Computed values

Al2PAs (P-4m2), +1.2% uniaxial strain along [001] by optPBE-vdW -> strain energy 0.786 meV/atom, uniaxial tensile stress (negative in compression) 0.979 GPa